* beta-Nb2C (P-31m): r2SCAN meta-GGA shear elastic modulus 126 GPa, E 323 GPa
* tetragonal Zr₂Ni₂GaSb (I-42d): r2SCAN meta-GGA shear elastic modulus 81.4 GPa, E 204 GPa, Poisson's ratio 0.25, mass per unit volume 7.55 g/cm^3, inverse volume compressibility 136 GPa, A_U 0.03
* monoclinic Mg₂Ti₇O₁₅ (P2₁/m): r2SCAN meta-GGA shear elastic modulus 76 GPa, E 199 GPa
* orthorhombic BaNiPu₂S₄ (Cmcm): r2SCAN meta-GGA shear elastic modulus 37.5 GPa, E 95.1 GPa, Poisson's ratio 0.27, mass per unit volume 7.28 g/cm^3, inverse volume compressibility 67.9 GPa, A_U 0.25